Calculated properties

compound; space group; method; remark; result
NiHf₂Ge₂; C2/m; r2SCAN; -; unit cell volume (Z = 4) 326.8 Å³
TiZnPr₂O₆; Fm3̄m; PBEsol; -; cell volume V (40 atoms) 465.9 Å³
ZrInAgF₈; C2/c; HSE06; -; "unit cell volume (Z = 4) 629.2 Å³; volume per atom 14.30 Å³"
LiCo2F8; P-1; r2SCAN+U; -; "cell volume (Z = 1) 128.0 Å³; volume per atom 11.64 Å³"
Pd2AsTe; P-6m2; HSE06; -; "unit-cell volume 77.37 Å³; number of atoms in the cell 4"
Li4BeCl6; Cc; r2SCAN+rVV10; -; unit-cell volume (44 atoms) 868.1 Å³
Mn2SbCl; P3m1; MACE-MPA-0 (machine-learned potential); doubtful: it relaxed to a cell whose proportions differ from the given one's by over 8%; unit cell volume (Z = 1) 101.2 Å³
AgPt₆Sb; Fm3̄m; r2SCAN; -; "cell volume V 513.9 Å³; number of formula units Z 4"
auricupride (Cu₃Au); -; EAM (force field); -; "cell volume V 52.74 Å³; number of formula units Z 1"
Ta3Ni; P4/mmm; HSE06; -; "unit cell volume 64.64 Å³; number of atoms in the cell 4; volume per atom 16.16 Å³"
AlGaSe₃; R3̄; PBE; -; "unit-cell volume (hexagonal axes) 651.4 Å³; number of atoms in the cell 30"
MgZr3Pt2AgAl2; Amm2; r2SCAN; -; "cell volume V (Z = 2) 332.0 Å³; volume per atom 18.44 Å³"
SnGeAs2; I-42d; PBEsol; -; "cell volume 383.4 Å³; number of formula units Z 4; volume per atom 23.96 Å³"
Mo₂TaC₂; R3̄m; HSE06; -; "unit cell volume (hexagonal axes) 176.5 Å³; number of atoms in the cell 15"
Ag₂Mg₄Tm₃; P6̄2m; PBE; -; cell volume (Z = 1) 214.6 Å³
MgLa₂BaS₅; I4/mcm; r2SCAN; -; "volume of the conventional unit cell 898.0 Å³; number of atoms in the cell 36"
PdC₈O₂N₂H₁₀I₂; P1̄; r2SCAN+rVV10; -; unit-cell volume (25 atoms) 317.8 Å³
CaNi4Sb2; R-3m; MACE-MPA-0 (machine-learned potential); -; "unit cell volume (hexagonal axes, Z = 3) 361.5 Å³; volume per atom 17.21 Å³"
ordered Al₀.₇₅In₀.₂₅P; P4̄3m; PBE+D3; -; "unit cell volume 174.2 Å³; number of atoms in the cell 8"
Ba₃Sb₂P; P6̄2m; r2SCAN; -; "unit cell volume 479.6 Å³; number of atoms in the cell 12; volume per atom 39.97 Å³"
SnCrAlO₆; P4₂nm; r2SCAN+U; -; "cell volume (18 atoms) 180.7 Å³; volume per atom 10.04 Å³"
Fe₂Ra₂O₅; I4/mmm; r2SCAN; -; "unit-cell volume 273.1 Å³; number of atoms in the cell 18"
CdZnTe₂; Pmn2₁; PBEsol; -; "unit cell volume 245.7 Å³; number of formula units Z 2; volume per atom 30.71 Å³"
In₂YTe₄; R3̄m; r2SCAN+rVV10; -; unit cell volume (hexagonal axes, 21 atoms) 752.0 Å³